Ba3Rh5In (#166) by r2SCAN -> formation energy -0.24 eV/atom
RaTiO3 (#99) by r2SCANh -> formation energy -3.31 eV/atom
Au3SeBr (#160) by r2SCAN+rVV10 -> formation energy 0.08 eV/atom
Sr2Pd2In (C2/c) by r2SCAN -> formation energy -0.71 eV/atom
Pd2AuAgSn (#156) by PBE (remark: doubtful: it includes the strain energy of another functional's geometry) -> formation energy -0.15 eV/atom
clinopyroxene-type LiVO3 by r2SCAN+rVV10 -> formation energy -2.55 eV/atom
CaNi2Ge (#194) by r2SCAN -> formation energy -0.45 eV/atom
CoNiAl2 (#123) by r2SCAN -> formation energy -0.62 eV/atom
NaBaP (#189) by PBE -> formation energy -0.81 eV/atom
Ge3C (#115) by PBEsol -> formation energy 0.53 eV/atom
BaCu2Sn2 (C2/m) by r2SCAN -> formation energy -0.38 eV/atom
DyCu4In (#216) by r2SCAN -> formation energy -0.32 eV/atom
Sr4IrPt3 (#194) by r2SCAN+rVV10 -> formation energy -0.68 eV/atom
TaMoS2Se2 (#156) by PBE+D3(BJ) -> formation energy -0.88 eV/atom
TlBSe3 (Cc) by r2SCAN+rVV10 -> formation energy -0.29 eV/atom
Al3PSb2 (#156) by TPSS -> formation energy -0.22 eV/atom